{"compound": "triclinic Pd6Pt2Ge", "space_group": "#2", "method": "r²SCAN", "imaginary part of the interband dielectric function at 0.5 eV": 157, "imaginary part of the interband dielectric function at 0.75 eV": 83, "imaginary part of the interband dielectric function at 1 eV": 53, "imaginary part of the interband dielectric function at 1.25 eV": 38, "imaginary part of the interband dielectric function at 1.5 eV": 29, "imaginary part of the interband dielectric function at 2 eV": 21}
{"compound": "BaNiPdAs2", "space_group": "I-4m2", "method": "r²SCAN", "imaginary part of the interband dielectric function at 0.5 eV": 35, "imaginary part of the interband dielectric function at 0.75 eV": 30, "imaginary part of the interband dielectric function at 1 eV": 14, "imaginary part of the interband dielectric function at 1.25 eV": 9.2, "imaginary part of the interband dielectric function at 1.5 eV": 9.5, "imaginary part of the interband dielectric function at 2 eV": 5.4}
{"compound": "monoclinic La4Sb2AsP", "space_group": "#10", "method": "r2SCAN+rVV10", "imaginary part of the interband dielectric function at 0.5 eV": 8.3, "imaginary part of the interband dielectric function at 0.75 eV": 12, "imaginary part of the interband dielectric function at 1 eV": 11, "imaginary part of the interband dielectric function at 1.25 eV": 10, "imaginary part of the interband dielectric function at 1.5 eV": 10, "imaginary part of the interband dielectric function at 2 eV": 7.9}
{"compound": "hexagonal Nd5Si3C", "space_group": "#193", "method": "r²SCAN", "imaginary part of the interband dielectric function at 0.5 eV": 30, "imaginary part of the interband dielectric function at 0.75 eV": 27, "imaginary part of the interband dielectric function at 1 eV": 26, "imaginary part of the interband dielectric function at 1.25 eV": 17, "imaginary part of the interband dielectric function at 1.5 eV": 16, "imaginary part of the interband dielectric function at 2 eV": 15}
{"compound": "monoclinic LaAgC", "space_group": "#12", "method": "r²SCAN", "imaginary part of the interband dielectric function at 0.5 eV": 47, "imaginary part of the interband dielectric function at 0.75 eV": 34, "imaginary part of the interband dielectric function at 1 eV": 23, "imaginary part of the interband dielectric function at 1.25 eV": 16, "imaginary part of the interband dielectric function at 1.5 eV": 15, "imaginary part of the interband dielectric function at 2 eV": 12}
{"compound": "cubic VCo2Zn", "space_group": "#225", "method": "r²SCAN", "imaginary part of the interband dielectric function at 3 eV": 22, "imaginary part of the interband dielectric function at 5 eV": 7.0}
{"compound": "TlSe-type InGaSe2", "method": "r2SCAN+rVV10", "imaginary part of the interband dielectric function at 0.5 eV": 0.02, "imaginary part of the interband dielectric function at 0.75 eV": 0.04, "imaginary part of the interband dielectric function at 1 eV": 0.06, "imaginary part of the interband dielectric function at 1.25 eV": 0.10, "imaginary part of the interband dielectric function at 1.5 eV": 0.92, "imaginary part of the interband dielectric function at 2 eV": 6.1}
{"compound": "rhombohedral AgPdSe2", "space_group": "#166", "method": "r²SCAN", "imaginary part of the interband dielectric function at 0.5 eV": 52, "imaginary part of the interband dielectric function at 0.75 eV": 57, "imaginary part of the interband dielectric function at 1 eV": 45, "imaginary part of the interband dielectric function at 1.25 eV": 31, "imaginary part of the interband dielectric function at 1.5 eV": 27, "imaginary part of the interband dielectric function at 2 eV": 14}
{"compound": "Fe3Si", "space_group": "Immm", "method": "r²SCAN", "imaginary part of the interband dielectric function at 0.5 eV": 52, "imaginary part of the interband dielectric function at 0.75 eV": 33, "imaginary part of the interband dielectric function at 1 eV": 28, "imaginary part of the interband dielectric function at 1.25 eV": 24, "imaginary part of the interband dielectric function at 1.5 eV": 22, "imaginary part of the interband dielectric function at 2 eV": 19}
{"compound": "rhombohedral Ta4Nb3", "space_group": "#166", "method": "r²SCAN", "imaginary part of the interband dielectric function at 0.5 eV": 23, "imaginary part of the interband dielectric function at 0.75 eV": 8.5, "imaginary part of the interband dielectric function at 1 eV": 7.5, "imaginary part of the interband dielectric function at 1.25 eV": 8.8, "imaginary part of the interband dielectric function at 1.5 eV": 8.8, "imaginary part of the interband dielectric function at 2 eV": 9.2}
{"compound": "tetragonal EuRh2Ge2", "space_group": "#139", "method": "r²SCAN", "imaginary part of the interband dielectric function at 3 eV": 13, "imaginary part of the interband dielectric function at 5 eV": 6.2}
{"compound": "orthorhombic CrFeB2", "space_group": "#38", "method": "r²SCAN", "imaginary part of the interband dielectric function at 0.5 eV": 25, "imaginary part of the interband dielectric function at 0.75 eV": 27, "imaginary part of the interband dielectric function at 1 eV": 37, "imaginary part of the interband dielectric function at 1.25 eV": 34, "imaginary part of the interband dielectric function at 1.5 eV": 27, "imaginary part of the interband dielectric function at 2 eV": 24}
{"compound": "orthorhombic BaMgAg", "space_group": "#62", "method": "r²SCAN", "imaginary part of the interband dielectric function at 0.5 eV": 68, "imaginary part of the interband dielectric function at 0.75 eV": 44, "imaginary part of the interband dielectric function at 1 eV": 38, "imaginary part of the interband dielectric function at 1.25 eV": 25, "imaginary part of the interband dielectric function at 1.5 eV": 16, "imaginary part of the interband dielectric function at 2 eV": 11}
{"compound": "PrNiGa", "space_group": "Pnma", "method": "r²SCAN", "imaginary part of the interband dielectric function at 3 eV": 14, "imaginary part of the interband dielectric function at 5 eV": 7.7}
{"compound": "monoclinic La6GeP2Se3", "space_group": "#12", "method": "r2SCAN+rVV10", "imaginary part of the interband dielectric function at 3 eV": 7.0, "imaginary part of the interband dielectric function at 5 eV": 7.7}
{"compound": "tetragonal Ba2MgAu4Si3", "space_group": "#115", "method": "r²SCAN", "imaginary part of the interband dielectric function at 0.5 eV": 43, "imaginary part of the interband dielectric function at 0.75 eV": 28, "imaginary part of the interband dielectric function at 1 eV": 23, "imaginary part of the interband dielectric function at 1.25 eV": 16, "imaginary part of the interband dielectric function at 1.5 eV": 14, "imaginary part of the interband dielectric function at 2 eV": 17}